formula & space group & case & method & remark & result \\
\hline
okayamalite (Ca2SiB2O7) & - & O self-interstitial & r2SCAN with HSE06 band edges & - & ZPL position for electron capture by a center of charge -1 4.60 eV; Franck–Condon shift for electron capture at charge -1 1.91 eV; mean phonon energy of the q → q − 1 electron-capture transition with q = -1 87 meV; classical barrier for nonradiative electron capture in the -1 charge state 0.95 eV; PL peak position for radiative electron capture by the -1 charge state 2.69 eV; full width at half maximum of the emission band at 300 K for electron capture at charge -1 1.00 eV \\
β-Li3TaO4 & C2/c & Cl on O's site, site 8f at 0.06 0.14 0.62 & r2SCAN with HSE06 band edges & further charges may be stable & 0–0 transition energy for hole capture starting from charge state 0 4.49 eV; relaxation energy for hole capture in charge state 0 1.36 eV; ⟨ħω⟩ (h⁺ capture, initial q = 0) 67 meV; lower-bound Huang-Rhys factor for capture of a hole by the defect with charge 0 20.2; classical barrier for nonradiative hole capture in charge state 0 1.80 eV; PL band maximum ħω_max for radiative capture of a VBM hole in charge state 0 3.13 eV \\